crystal, symmetry, case, functional, remark, result
cubic scandia, -, Si_{Sc}-H_{i} pair, HSE06, -, metastable transition level above valence band (-1/-2) 5.31 eV; metastable transition level below conduction band (-1/-2) 0.39 eV
Ca5MgFe4(CO3)12, P-1, -, r2SCAN, -, largest atomic moment 3.85 μB; magnetisation 0.00 T; lead of parallel spins over the best other order -24 meV per magnetic atom
Ta4NbW3, Pmmm, -, r2SCAN, -, energy of formation -0.07 eV/atom
YHSe, P-6m2, -, r2SCAN, -, field gradient Vzz (Y) 3.16 ×10²¹ V/m²; field gradient's asymmetry (Y) 0.00; field gradient Vzz (H) -0.48 ×10²¹ V/m²; field gradient's asymmetry (H) 0.00; quadrupole coupling size (H) 0.033 MHz; highest NQR line (H) 0.025 MHz
Cu2GaAlO4, P-3m1, "N_{O}, 2d position, fractional coordinates 1/3, 2/3, 0.09", r2SCAN with HSE06 band edges, further charges may be stable, unpaired electrons (charge 0) 1; unpaired electrons (charge -1) 0.00
NbPdPt, Imm2, in the NbCoPd lattice, PET-OMat-S (machine-learned potential), doubtful, lowest optical phonon at the zone centre (negative if imaginary) 169.1 cm⁻¹
C3H6Se, P21/c, -, HSE06+BSE, -, binding energy of the lowest direct exciton 1.534 eV; energy of the lowest bright exciton 3.151 eV; refractive index at 589 nm with excitons 1.940
La3Mg3Pd2In, P-62m, -, r2SCAN, -, shear modulus 24.1 GPa; Young's modulus 63.4 GPa; Poisson ratio 0.32; density 5.98 g/cm³; hydrostatic bulk modulus 56.3 GPa; universal anisotropy index 0.35
Co2AuS4, Fd-3m, -, r2SCAN, -, volume 16.1 Å³/atom
CuB2S4O16, P-1, calculated at 300 K, r2SCAN, -, cubic forces at classical thermal displacements percent of harmonic 13
Li4PbCu3F12, Im-3, -, r2SCAN+U, -, mean Bader charge (Li) 0.92 e; mean Bader charge (Pb) 1.63 e; mean Bader charge (Cu) 1.41 e; mean Bader charge (F) -0.79 e
low-pressure magnesium boron nitride, -, -, AFQMC on cohesion (against r2SCAN), -, correction by AFQMC to the cohesive energy -0.12 eV per atom
SrAg3Al2, Cmcm, -, r2SCAN, -, nearest neighbours (Ag–Al) 2.62 Å; nearest neighbours (Sr–Ag) 3.32 Å
K2Li2TiSe4, C222, +2.25% [100]/[001] shear strain, r2SCAN+D3(BJ)-ATM, -, static permittivity 9.4
Ir4Bi4Se3S, R3, -, DD-r2SCANH, -, calculated band gap 1.01 eV
"a-SiBOxNy (Si:B = 55:45, O:N = 63:37)", -, -, r2SCAN, a learned potential made the glass, static dielectric constant 4.983
Fm-3m Au(111) on P21212 Pd7Se4(100), -, -, r2SCAN+rVV10, -, work of separation 1.84 J/m²; shortest distance across 2.65 Å; contact potential 0.331 eV
CaRhNiSi2, I-4m2, +2.4% uniaxial strain along [110], HSEsol, -, "density of states within about 0.2 eV of the Fermi level 0.443 states/eV per atom; energy relative to the unstrained cell 3.034 meV/atom; uniaxial stress, positive in tension 2.203 GPa"
Pb2CdI6, P-31m, -, r2SCAN+rVV10, -, volume 40.8 Å³/atom
MgCuP, P-62m, -, r2SCAN, -, colour CIELAB (L*) 74; colour CIELAB (a*) -3; colour CIELAB (b*) -5; colour CIELAB (C*) 6
CdGe2O5, P-1, -, HSE06, -, calculated least direct gap 3.77 eV
MnZr6Cl15, Im-3m, -, r2SCAN+rVV10, -, plasma frequency 0.19 eV; rms Fermi velocity 1.15 ×10⁵ m/s; spin polarisation of current -100 %
BaSr3Pt, Cmc21, -, r2SCAN+rVV10, -, nearest neighbours (Sr–Pt) 2.96 Å; nearest neighbours (Ba–Pt) 2.99 Å
GaSiO3, P-31m, at 600 K, r2SCAN, -, lattice thermal conductivity within one 100 nm grain (a) 11 W/(m K); lattice thermal conductivity within one 100 nm grain (b) 11 W/(m K); lattice thermal conductivity within one 100 nm grain (c) 4.5 W/(m K)